Calculations on SnGa3Ba2 [Pmm2, no. 25] with DFT-r2SCAN yield an energy above the hull (EAH) of 8 meV per atom, a crystal binding energy relative to isolated atoms of 3.28 eV atom⁻¹, a N(E_F) of 0.41 per eV per atom, a bare Sommerfeld coefficient of 5.82 mJ/(mol K²), a crystallographic density D_x of 5.49 g/cc and a ΔH_f (incl. SOC) of -0.642 eV atom⁻¹.

With DFT-r2SCAN, we obtain for IrSrP [P213, no. 198] a heat capacity at 50 K and constant volume of 24.6 J/(mol K), a heat capacity at 100 K and constant volume of 45.6 J/(mol K), a heat capacity at 200 K and constant volume of 62.7 J/(mol K), a heat capacity at 298 K and constant volume of 68.4 J/(mol K), a heat capacity at 600 K and constant volume of 73.2 J/(mol K) and a heat capacity at 1000 K and constant volume of 74.1 J/(mol K).

Calculations on hafnium disulphide (HfS2) [Fd-3m, no. 227] with DFT-r2SCAN yield a mean coefficient of linear thermal expansion at T = 300 K of 8.894 ×10⁻⁶ K⁻¹, a Grüneisen γ(300 K) of 0.809, a constant-pressure heat capacity (Cp) at 300 K of 68.13 J/(mol K) and a third-law entropy at 298.15 K of 88.92 J/(mol K).

Calculations on Eu3Mn2CmO8 [Amm2, no. 38] with r2SCAN+U yield a N(E_F) of 0.89 per eV per atom, a bare Sommerfeld coefficient of 2.53 ×10⁻⁴ k_B/K per atom, a crystallographic density D_x of 8.60 g/cc, a total magnetic moment of 18.41 μB per formula unit and a ΔH_f (incl. SOC) of -2.949 eV atom⁻¹.

With PBEsol+DMFT, we obtain for Fe3Si2 [R-3m, no. 166] (-2.25% biaxial (0001) strain at constant perpendicular cell length) a γ of 50.05 mJ/(mol K²).

With r2SCAN, harmonic, we obtain for Pd2Th3Si4 [C2/m, no. 12] an edge wavenumber ratio ν_high/ν_low for the first gap in the r2SCAN lattice vibration spectrum (1 in the absence of a gap) of 1.09, a r2SCAN ZPE of 33.6 meV per atom and a r2SCAN vibrational entropy at 298 K of 305.1 J/(mol K).

Calculations on Co2CaO6 [P-31m, no. 162] (uniaxial strain ∥ [11-20]: +0.75%) with PBEsol+DMFT yield a γ of 89.163 mJ/(mol K²).

With DFT-r2SCAN, we obtain for V2ThEuO8 [I-4m2, no. 119] an energy above the hull (EAH) of 0.0 meV per atom, a crystal binding energy relative to isolated atoms of 6.60 eV atom⁻¹, a N(E_F) of 0.25 per eV per atom, a bare Sommerfeld coefficient of 7.1 mJ/(mol K²), a crystallographic density D_x of 5.83 g/cc and a ΔH_f (incl. SOC) of -3.251 eV atom⁻¹.

With DFT-PBEsol, we obtain for AuSr2Sb [Fm-3m, no. 225] a lowest zone-centre optic mode frequency (negative when imaginary) of 44.10 cm-1, a mean coefficient of linear thermal expansion at T = 300 K of 19.34 ×10⁻⁶ K⁻¹, a Grüneisen γ(300 K) of 1.789, a constant-pressure heat capacity (Cp) at 300 K of 101.24 J/(mol K) and a third-law entropy at 298.15 K of 203.12 J/(mol K).

With r2SCAN+rVV10, we obtain for Sn4SeS5 [C2/m] an energy above the hull (EAH) of 104 meV per atom, a crystal binding energy relative to isolated atoms of 3.60 eV atom⁻¹, a N(E_F) of 0.27 per eV per atom, a bare Sommerfeld coefficient of 6.4 mJ/(mol K²), a crystallographic density D_x of 4.61 g/cc and a ΔH_f (incl. SOC) of -0.402 eV atom⁻¹.

With DFT-r2SCAN, we obtain for ordered Ba0.5Ca0.5MgGe [P-3m1, no. 164] a heat capacity at 50 K and constant volume of 28.2 J/(mol K), a heat capacity at 100 K and constant volume of 51.0 J/(mol K), a heat capacity at 200 K and constant volume of 66.6 J/(mol K), a heat capacity at 298 K and constant volume of 70.8 J/(mol K), a heat capacity at 600 K and constant volume of 73.8 J/(mol K) and a heat capacity at 1000 K and constant volume of 74.4 J/(mol K).

Calculations on TiLaSb2 [P4/nmm, no. 129] with r2SCAN+rVV10 yield an energy above the hull (EAH) of 84 meV per atom, a crystal binding energy relative to isolated atoms of 4.65 eV atom⁻¹, a N(E_F) of 0.30 per eV per atom, a bare Sommerfeld coefficient of 2.84 mJ/(mol K²), a crystallographic density D_x of 6.72 g/cc and a ΔH_f (incl. SOC) of -0.967 eV atom⁻¹.